Calculations on the (100) facet of Al5Fe2Ti (I4/mmm, No. 139) (5.9 Å film) with PBEsol+DMFT yield a largest screened d-shell local moment in the paramagnetic phase of 1.941 μB and a highest instantaneous on-site magnetic moment of the d electrons of 2.373 μB. Calculations on Ac3TaO7 (Cmcm) with r²SCAN yield a 2p-projected electron count per O site in the occupied bands of 4.8 and an occupied O 2p band center relative to the valence band maximum of -1.68 eV. With SevenNet-l3i5 (machine-learned potential), we obtain for the N_O defect in BiY2O2 (I4/mmm, No. 139) (1 in 10) a substitutional energy of 3.85 eV. Calculations on Na2USe3 (C2/m) with r2SCAN+rVV10 yield an E_f of -1.53 eV/atom. With r2SCAN+rVV10, we obtain for PdBa2Sb2 (C2/m, No. 12) a mean interband ε″ (800–2500 nm) of 9.7. Calculations on Hf6RuGa2 (P-62m) with r²SCAN yield a density of states at the Fermi level of 0.92 per eV per atom. With r2SCAN+rVV10, we obtain for TlRb5Cl6 (C2/m, No. 12) a computed band gap Eg of 4.93 eV. Calculations on TaCuO3 (R-3, No. 148) with r2SCAN with spin–orbit coupling (remark: The undoped crystal's own electrons and holes change the coefficient by 10 μV/K or more up to 10¹⁸ per cm³ at 900 K, and the second set's often at heavier doping and lower temperature too. Those values hang on the gap, and on giving electrons and holes the same relaxation time. r2SCAN usually makes a gap too narrow. HSE06 gives these bands a gap of 2.93 eV; The holes are so heavy that they may hop rather than move in bands, which the calculation assumes) yield a thermoelectric power of the undoped crystal parallel to the a axis at 900 K of -718 μV/K and a c-axis Seebeck coefficient αc (undoped, T = 900 K) of -660 μV/K. With r²SCAN, we obtain for RhRuCoV (Pmmm, No. 47) a mean Bader basin volume V_Bader of V of 9.0 Å^3, a mean Bader basin volume V_Bader of Co of 11.0 Å^3, a mean Bader basin volume V_Bader of Ru of 15.3 Å^3 and a mean Bader basin volume V_Bader of Rh of 15.4 Å^3. With r2SCAN+rVV10, we obtain for PdHg2Cs2Cl8 (C2/m, No. 12) a computed band gap Eg of 2.08 eV. With HSE, we obtain for GaScO3 (R-3, No. 148) an ε_inf of 3.99, an optical index n of 2.00, an optical birefringence of 0.053, a normal-incidence reflectance below the band gap of 0.111 and an electronic polarizability volume of 6.34 Å³ per formula unit. With HSE, we obtain for the Mg_Cu defect in kesterite SnBeCu2Se4 (site 2a at 0 0 0) a (1+/0) donor level above the valence band of 1.19 eV and a (1+/0) donor level below the conduction band of 0.01 eV. With LDA, we obtain for ordered Ba0.25Ca0.75Ge2 (R32, No. 155) (-4.5% uniaxial strain along [0001], other dimensions held) a strain-induced change in total energy of 16.43 meV per atom and a σ (uniaxial, tension positive) of -5.130 GPa. Calculations on a NbN(10-10) [P-6m2]/MgTa2O6(100) [P4_2/mnm] junction with r2SCAN+rVV10 (remark: this method failed a lab check: work of separation) yield an ideal work of separation of 0.71 J/m². Calculations on spinel Cu2GeO4 (I41/amd) with r²SCAN yield a me* of 9.60 mₑ. With GGA-PBEsol, we obtain for Ni substituting for Cu in IrCuIn4 (Fmmm) (1 in 4) a density of electronic states g(E) within roughly 0.4 eV on either side of the Fermi level of 0.492 states/eV per atom. Calculations on Bi4Al2Sr3 (C2/c, No. 15) with r2SCAN+rVV10 yield an energy separation between the two highest valence bands of 0.53 eV. Calculations on a TaNi2(112) [I4/mmm]/TiN(100) [Fm-3m] junction, fit 2 with r2SCAN+rVV10 yield an ideal work of separation of 2.79 J/m², a d_min (film–substrate) of 1.82 Å and a junction contact potential of 1.70 eV. With r2SCAN+rVV10, we obtain for USc3Na4Te8 (R-3m, No. 166) an occupied Te 5s band center relative to the valence band maximum of -11.40 eV, a 5p-projected electron count per Te site in the occupied bands of 4.8 and an occupied Te 5p band center relative to the valence band maximum of -3.00 eV. Calculations on VMg2BiO6 (Pnma, No. 62) with r2SCAN shifted to the HSE06 gap yield a long-wavelength refractive index of 2.01, an ε_inf of 4.04, a real part of the complex refractive index at 589 nm of 2.07, a birefringence in the long-wavelength limit of 0.054, a birefringence value (Δn) at λ = 589 nm of 0.062 and an Abbe number Vd of 25. With r2SCAN with HSE06 band edges, we obtain for the N_P defect in BaP8 (P-1, No. 2) (site 2i at 0.1 0.38 0.67, in the growth that favours it most) a charge-state +1 formation energy (EF at the VB maximum) of 1.49 eV, a charge-state 0 formation energy (EF at the VB maximum) of 1.17 eV and a charge-state -2 formation energy (EF at the VB maximum) of 4.76 eV. With r²SCAN, we obtain for MgCaSb (I4/mmm, No. 139) (-2% uniaxial strain along [001]) a ⟨ε⊥⟩ of 0.289 %. With r2SCAN+rVV10 with HSE06 band edges, we obtain for NiTiO3(0001) [R-3] with an In(101) [I4/mmm] overlayer (remark: this method failed a lab check: a barrier's change between two metals on one substrate) an n-SBH of 1.11 eV and a p-SBH of 3.05 eV. With r2SCAN+D3(BJ), we obtain for a 2D slab of Mo5S7SeTe2 (Cm, No. 8) (1 layer) a cleaving energy of 0.44 J/m². Calculations on KRbCs2Br4 (P2/m, No. 10) with r2SCAN+rVV10 yield a computed band gap Eg of 4.85 eV. Calculations on a Rh2P(111) [Fm-3m]/HfTe5(010) [Cmcm] junction with r2SCAN+rVV10 yield an ideal work of separation of 0.90 J/m², a d_min (film–substrate) of 2.54 Å and a junction contact potential of 0.22 eV. Calculations on RhNi2Te4 (P-1, No. 2) with r²SCAN yield a real dielectric function ε1(633 nm) of -0.12 and a dielectric loss factor ε″ at 633 nm wavelength of 20. With r²SCAN, we obtain for LaGaOSe2 (Pbcm) a ρ of 6.221 g/cm3, a mean nearest-neighbor separation of 2.218 Å, an a-axis length of 6.041 Å, a b-axis lattice constant of 11.90 Å, a cell length c of 5.684 Å and an average Se nearest-neighbor distance of 2.363 Å. Calculations on Ni4TaHfSi4 (Cmmm, No. 65) with LAK yield a density of electronic states g(E) within roughly 0.4 eV on either side of the Fermi level of 0.514 states/eV per atom. Calculations on Pt8CoMn2 (C2/m, No. 12) with r²SCAN yield a Fermi-level DOS projected onto Mn 3d orbitals (per eV per Mn atom) of 0.22, a Fermi-level DOS projected onto Co 3d orbitals (per eV per Co atom) of 0.69 and a Fermi-level DOS projected onto Pt 5d orbitals (per eV per Pt atom) of 0.74. With r²SCAN, we obtain for TaNb6Sb (Amm2) a density of states at the Fermi level of 0.74 per eV per atom. Calculations on Ag5CrP (P4/mmm, No. 123) with MACE-MPA-0 (machine-learned potential) (remark: not the ground state; without LO-TO splitting) yield a highest phonon wavenumber at q = 0 (without LO–TO splitting) of 199 cm⁻¹.